{"formula": "MoSi2-type Ti2Pd", "sg": "I4/mmm", "case": "Sb substituting for Pd, 1 in 9", "xc": "OFR2", "remark": "doubtful: it includes the strain energy of another functional's geometry", "ΔE_sub [eV]": 0.69}
{"formula": "NaSn2Se3", "sg": "C2/m", "case": "(131) face", "xc": "r2SCAN+rVV10", "E_surf [J/m^2]": 0.35}
{"formula": "PSO", "sg": "I4/mmm", "xc": "rSCAN", "density of states N(E) averaged over approximately E_F ± 0.2 eV [states/eV per atom]": 0.112}
{"formula": "melt-quenched amorphous Hf0.54Si0.25Al0.21O1.15N0.49", "xc": "r2SCAN", "remark": "a learned potential made the glass", "static relative permittivity": 15.365}
{"formula": "α-Al2O3", "case": "substitutional carbon impurity at the oxygen site next to a substitutional silicon impurity at the aluminum site", "xc": "HSE06", "metastable (4+/3+) charge transition level above the VBM [eV]": 1.39, "metastable (4+/3+) charge transition level below the CBM [eV]": 6.71, "metastable (−/2−) charge transition level above the VBM [eV]": 7.92, "metastable (−/2−) charge transition level below the CBM [eV]": 0.19, "metastable (2−/3−) charge transition level above the VBM [eV]": 7.19, "metastable (2−/3−) charge transition level below the CBM [eV]": 0.92}
{"formula": "Ba5BiAs2", "sg": "I4/mcm", "xc": "r2SCAN+rVV10", "theoretical full band gap of the gapped spin channel [eV]": 1.25}
{"formula": "ordered InAs0.8Sb0.2", "sg": "R3m", "xc": "PBEsol", "remark": "without LO-TO splitting", "top zone-centre optical mode [cm-1]": 216}
{"formula": "Hf3Sn", "sg": "P63/mmc", "xc": "PBEsol", "average volume per atom [Å^3/atom]": 20.9}
{"formula": "BaAg2SnSe2S2", "sg": "C2", "xc": "r2SCAN+rVV10 and r2SCAN", "remark": "signs depend on the cell's orientation", "piezoelectric constant d34 [pC/N]": 3.6, "piezoelectric constant d36 [pC/N]": -2.0}
{"formula": "KMnO4", "sg": "Pnma", "case": "(001) surface, 3.7 Å film", "xc": "r2SCAN", "E_surf [J/m^2]": 0.16}
{"formula": "La2MgHf", "sg": "P4/mmm", "xc": "r2SCAN", "ε_2^inter(0.5 eV)": 80, "ε_2^inter(0.75 eV)": 57, "ε_2^inter(1 eV)": 47, "ε_2^inter(1.25 eV)": 36, "ε_2^inter(1.5 eV)": 33, "ε_2^inter(2 eV)": 21}
{"formula": "P63/mmc Hf(10-10) on P212121 GeF2(101)", "xc": "r2SCAN+rVV10 with HSE06 band edges", "remark": "this method failed a lab check: a barrier's change between two metals on one substrate", "electron barrier height [eV]": 1.87, "hole barrier height [eV]": 3.27}